Computed values

Zr6CoP2 (P-62m) / r2SCAN / cobalt electric field gradient (V_zz): 7.94 ×10²¹ V/m² / η of the EFG at Co: 0.00 / Co quadrupolar coupling constant C_Q (absolute value): 80.7 MHz / highest Co NQR frequency: 17.3 MHz / phosphorus electric field gradient (V_zz): -0.45 ×10²¹ V/m² / η of the EFG at P: 0.00
Sr3LaZn4 (P4/mmm) / r2SCAN / lanthanum electric field gradient (V_zz): 4.41 ×10²¹ V/m² / η of the EFG at La: 0.00 / La quadrupolar coupling constant C_Q (absolute value): 22.0 MHz / highest La NQR frequency: 4.71 MHz
Hf6Sn2As (P-62m) / r2SCAN / tin electric field gradient (V_zz): 8.10 ×10²¹ V/m² / η of the EFG at Sn: 0.00 / arsenic electric field gradient (V_zz): -6.46 ×10²¹ V/m² / η of the EFG at As: 0.00 / As quadrupolar coupling constant C_Q (absolute value): 48.6 MHz / highest As NQR frequency: 24.3 MHz
AgCuS4 (P2/c) / r2SCAN / silver electric field gradient (V_zz): -5.09 ×10²¹ V/m² / η of the EFG at Ag: 0.41 / copper electric field gradient (V_zz): 1.42 ×10²¹ V/m² / η of the EFG at Cu: 0.91 / Cu quadrupolar coupling constant C_Q (absolute value): 7.58 MHz / highest Cu NQR frequency: 4.28 MHz
K2Pd2Tl (R-3m) / r²SCAN+rVV10 / potassium electric field gradient (V_zz): -1.19 ×10²¹ V/m² / η of the EFG at K: 0.00 / K quadrupolar coupling constant C_Q (absolute value): 1.74 MHz / highest K NQR frequency: 0.868 MHz / palladium electric field gradient (V_zz): 5.70 ×10²¹ V/m² / η of the EFG at Pd: 0.00
GdInBr6 (C2) / r²SCAN+rVV10 / gadolinium electric field gradient (V_zz): 2.90 ×10²¹ V/m² / η of the EFG at Gd: 0.32 / Gd quadrupolar coupling constant C_Q (absolute value): 89.1 MHz / highest Gd NQR frequency: 45.3 MHz / indium electric field gradient (V_zz): -0.86 ×10²¹ V/m² / η of the EFG at In: 0.37
YNiAl2 (Cmmm) / r2SCAN / yttrium electric field gradient (V_zz): 3.51 ×10²¹ V/m² / η of the EFG at Y: 0.11 / nickel electric field gradient (V_zz): -1.09 ×10²¹ V/m² / η of the EFG at Ni: 0.69 / Ni quadrupolar coupling constant C_Q (absolute value): 4.28 MHz / highest Ni NQR frequency: 2.30 MHz
EuHCl (P4/nmm) / r2SCAN / europium electric field gradient (V_zz): 1.69 ×10²¹ V/m² / η of the EFG at Eu: 0.00 / Eu quadrupolar coupling constant C_Q (absolute value): 36.8 MHz / highest Eu NQR frequency: 11.1 MHz / hydrogen electric field gradient (V_zz): 0.015 ×10²¹ V/m² / η of the EFG at H: 0.00
FeRh6Al (C2/m) / r2SCAN / iron electric field gradient (V_zz): -0.58 ×10²¹ V/m² / η of the EFG at Fe: 0.59 / aluminum electric field gradient (V_zz): -0.26 ×10²¹ V/m² / η of the EFG at Al: 0.52 / Al quadrupolar coupling constant C_Q (absolute value): 0.927 MHz / highest Al NQR frequency: 0.265 MHz
Zr2Mn3Si (P6_3/mmc) / r2SCAN / zirconium electric field gradient (V_zz): -4.01 ×10²¹ V/m² / η of the EFG at Zr: 0.35 / Zr quadrupolar coupling constant C_Q (absolute value): 17.1 MHz / highest Zr NQR frequency: 5.00 MHz / manganese electric field gradient (V_zz): -3.03 ×10²¹ V/m² / η of the EFG at Mn: 0.21
Pd6In2Bi (P-62m) / r2SCAN / indium electric field gradient (V_zz): 14.0 ×10²¹ V/m² / η of the EFG at In: 0.00 / In quadrupolar coupling constant C_Q (absolute value): 261 MHz / highest In NQR frequency: 43.5 MHz / bismuth electric field gradient (V_zz): 27.3 ×10²¹ V/m² / η of the EFG at Bi: 0.00
Ag2Au4Sn (Cmmm) / r2SCAN / silver electric field gradient (V_zz): 0.38 ×10²¹ V/m² / tin electric field gradient (V_zz): -3.56 ×10²¹ V/m² / η of the EFG at Sn: 0.37
Y2RhZn3 (Cm) / r2SCAN / rhodium electric field gradient (V_zz): 8.44 ×10²¹ V/m² / η of the EFG at Rh: 0.68
Pd8AlGe2 (Immm) / r2SCAN / aluminum electric field gradient (V_zz): 1.08 ×10²¹ V/m² / η of the EFG at Al: 0.37 / Al quadrupolar coupling constant C_Q (absolute value): 3.83 MHz / highest Al NQR frequency: 1.12 MHz / germanium electric field gradient (V_zz): 3.31 ×10²¹ V/m² / η of the EFG at Ge: 0.26
CaCu4Au8 (I4/mmm) / r2SCAN / calcium electric field gradient (V_zz): 0.62 ×10²¹ V/m² / η of the EFG at Ca: 0.00 / Ca quadrupolar coupling constant C_Q (absolute value): 0.614 MHz / highest Ca NQR frequency: 0.132 MHz / copper electric field gradient (V_zz): 2.55 ×10²¹ V/m² / η of the EFG at Cu: 0.69
Ni2CuAl (I4/mmm) / r2SCAN / nickel electric field gradient (V_zz): 2.51 ×10²¹ V/m² / η of the EFG at Ni: 0.00 / Ni quadrupolar coupling constant C_Q (absolute value): 9.82 MHz / highest Ni NQR frequency: 4.91 MHz / copper electric field gradient (V_zz): -1.68 ×10²¹ V/m² / η of the EFG at Cu: 0.00
HfVB2 (Amm2) / r2SCAN / hafnium electric field gradient (V_zz): 4.80 ×10²¹ V/m² / η of the EFG at Hf: 0.12 / Hf quadrupolar coupling constant C_Q (absolute value): 391 MHz / highest Hf NQR frequency: 83.7 MHz / vanadium electric field gradient (V_zz): 1.28 ×10²¹ V/m² / η of the EFG at V: 0.65
Cs4Pd(PO4)2 (P-1) / r2SCAN / phosphorus electric field gradient (V_zz): 4.09 ×10²¹ V/m² / η of the EFG at P: 0.80
Sr2Au4Ge3Bi (P-4m2) / r2SCAN / strontium electric field gradient (V_zz): 1.75 ×10²¹ V/m² / η of the EFG at Sr: 0.29 / Sr quadrupolar coupling constant C_Q (absolute value): 12.9 MHz / highest Sr NQR frequency: 2.13 MHz / bismuth electric field gradient (V_zz): -26.6 ×10²¹ V/m² / η of the EFG at Bi: 0.00
Li2MgNpSe4 (P2/m) / r2SCAN / magnesium electric field gradient (V_zz): 0.195 ×10²¹ V/m² / η of the EFG at Mg: 0.90 / Mg quadrupolar coupling constant C_Q (absolute value): 0.938 MHz / highest Mg NQR frequency: 0.252 MHz
C4H6AgN3O3S (P-1) / r²SCAN+rVV10 / silver electric field gradient (V_zz): -13.4 ×10²¹ V/m² / η of the EFG at Ag: 0.63 / sulfur electric field gradient (V_zz): 14.8 ×10²¹ V/m² / η of the EFG at S: 0.48 / S quadrupolar coupling constant C_Q (absolute value): 24.8 MHz / highest S NQR frequency: 12.9 MHz
kappa-Hf9Mo4B / r2SCAN / boron electric field gradient (V_zz): -0.82 ×10²¹ V/m² / η of the EFG at B: 0.00 / B quadrupolar coupling constant C_Q (absolute value): 0.807 MHz / highest B NQR frequency: 0.403 MHz
MnCrTi3(PO4)6 (P1) / r²SCAN+U / manganese electric field gradient (V_zz): -4.39 ×10²¹ V/m² / η of the EFG at Mn: 0.07 / Mn quadrupolar coupling constant C_Q (absolute value): 35.1 MHz / highest Mn NQR frequency: 10.5 MHz / chromium electric field gradient (V_zz): -6.81 ×10²¹ V/m² / η of the EFG at Cr: 0.73
MgAgGa2 (P4/mmm) / r2SCAN / gallium electric field gradient (V_zz): 2.42 ×10²¹ V/m² / η of the EFG at Ga: 0.23 / Ga quadrupolar coupling constant C_Q (absolute value): 9.99 MHz / highest Ga NQR frequency: 5.04 MHz